DFT results

Task: estimate the r2SCAN+rVV10 result for C8H8N8O7 in P-1.
Answer: mean Bader effective charge Q_B of C 0.51 e, mean Bader effective charge Q_B of H 0.28 e, mean Bader effective charge Q_B of O -0.61 e and mean Bader effective charge Q_B of N -0.27 e

Q: What does r²SCAN give for CaPt2In7 in I4/mmm?
A: The mean Bader effective charge Q_B of Ca is 1.28 e, the mean Bader effective charge Q_B of Pt is -1.35 e and the mean Bader effective charge Q_B of In is 0.20 e.

Q: What does r²SCAN give for TiNb14In in P4/mmm?
A: The mean Bader effective charge Q_B of Ti is 0.94 e, the mean Bader effective charge Q_B of Nb is -0.01 e and the mean Bader effective charge Q_B of In is -0.77 e.

Q: What does r²SCAN give for CaCo2B2 in I4/mmm, #139?
A: The mean Bader effective charge Q_B of Ca is 1.42 e, the mean Bader effective charge Q_B of Co is -0.17 e and the mean Bader effective charge Q_B of B is -0.54 e.

Q: What does r2SCAN+rVV10 give for C8H18N3OP in P-1, #2?
A: The mean Bader effective charge Q_B of C is 0.13 e, the mean Bader effective charge Q_B of H is 0.08 e, the mean Bader effective charge Q_B of P is 3.68 e, the mean Bader effective charge Q_B of O is -1.54 e and the mean Bader effective charge Q_B of N is -1.55 e.

Task: estimate the r²SCAN result for V2NiCu in P4/mmm.
Answer: mean Bader effective charge Q_B of V 0.75 e, mean Bader effective charge Q_B of Ni -0.82 e and mean Bader effective charge Q_B of Cu -0.69 e

Task: estimate the r²SCAN result for YScGa2 in Amm2, #38.
Answer: mean Bader effective charge Q_B of Y 1.58 e, mean Bader effective charge Q_B of Sc 1.49 e and mean Bader effective charge Q_B of Ga -1.53 e

Q: What does r2SCAN+U+rVV10 give for MgV6O5F19 in P1, #1?
A: The mean Bader effective charge Q_B of Mg is 1.79 e, the mean Bader effective charge Q_B of V is 2.43 e, the mean Bader effective charge Q_B of O is -0.82 e and the mean Bader effective charge Q_B of F is -0.65 e.

Task: estimate the r²SCAN result for Zn2InGa6 in P4/mmm, #123.
Answer: mean Bader effective charge Q_B of Zn -0.08 e, mean Bader effective charge Q_B of In 0.28 e and mean Bader effective charge Q_B of Ga -0.02 e

Q: What does r²SCAN give for Y7S in Cmcm, #63?
A: The mean Bader effective charge Q_B of Y is 0.30 e and the mean Bader effective charge Q_B of S is -1.76 e.

Q: What does r²SCAN give for Y2TiIr3 in P63/mmc, #194?
A: The mean Bader effective charge Q_B of Y is 1.64 e, the mean Bader effective charge Q_B of Ti is 1.34 e and the mean Bader effective charge Q_B of Ir is -1.54 e.

Task: estimate the r2SCAN+rVV10 result for TlErS2 in R-3m.
Answer: mean Bader effective charge Q_B of Tl 0.62 e, mean Bader effective charge Q_B of Er 1.96 e and mean Bader effective charge Q_B of S -1.29 e

Task: estimate the r²SCAN result for HfZn2Si in P4/mmm, #123.
Answer: mean Bader effective charge Q_B of Hf 1.35 e, mean Bader effective charge Q_B of Zn -0.22 e and mean Bader effective charge Q_B of Si -0.91 e

Task: estimate the r2SCAN+U result for CrUMoO6 in P-31c, #163.
Answer: mean Bader effective charge Q_B of Cr 1.87 e, mean Bader effective charge Q_B of U 2.98 e, mean Bader effective charge Q_B of Mo 2.09 e and mean Bader effective charge Q_B of O -1.16 e

Task: estimate the r2SCAN+rVV10 result for Ge3AsP2 in C2/m, #12.
Answer: mean Bader effective charge Q_B of Ge 0.44 e, mean Bader effective charge Q_B of As -0.31 e and mean Bader effective charge Q_B of P -0.51 e

Q: What does r²SCAN give for BaSr2Ag in Pnma, #62?
A: The mean Bader effective charge Q_B of Ba is 0.76 e, the mean Bader effective charge Q_B of Sr is 0.73 e and the mean Bader effective charge Q_B of Ag is -2.22 e.